## Zn₃MgO₄ [Amm2]
r²SCAN results
unit cell volume: 197.3 Å³
number of formula units Z: 2

## CrMgP₂O₇ [P-1]
r2SCAN+U results
unit cell volume: 127.9 Å³
number of formula units Z: 1
volume per atom: 11.63 Å³

## NaCl-type InP
PBE results
unit cell volume (8 atoms): 170.0 Å³
volume per atom: 21.25 Å³

## ZrAl₂PbO₆ [P-3m1]
MACE-MPA-0 (machine-learned potential) results
unit cell volume: 124.7 Å³
number of atoms in the cell: 10

## ZrSi₂O₆ [C2]
PBEsol results
unit cell volume: 282.5 Å³
number of atoms in the cell: 18
volume per atom: 15.70 Å³

## BaMgSn [P4/nmm]
PBE results
unit cell volume: 201.2 Å³
number of formula units Z: 2
volume per atom: 33.53 Å³

## Cd₂SeTe [R-3m]
rev-vdW-DF2 results
unit cell volume (hexagonal axes, 12 atoms): 306.8 Å³
volume per atom: 25.56 Å³

## Hf₃P₄ [I-43d]
PBEsol results
unit cell volume: 464.2 Å³
number of atoms in the cell: 28
volume per atom: 16.58 Å³

## ZrHf₃S₅Se₃ [Cm]
PET-OMat-S+D3(BJ) (machine-learned potential) results
unit cell volume: 546.1 Å³
number of atoms in the cell: 24
volume per atom: 22.75 Å³

## Fe₂NaKCl₈ [C2/m]
r2SCAN+U+rVV10 results
unit cell volume: 681.1 Å³
number of formula units Z: 2

## CdMn₃Te₄ [P-43m]
PET-OMat-S (machine-learned potential) results
remark: not the ground state
unit cell volume: 265.9 Å³
number of formula units Z: 1
volume per atom: 33.23 Å³

## PtMg₂Ca [Cmcm]
r²SCAN results
unit cell volume: 362.6 Å³
number of atoms in the cell: 16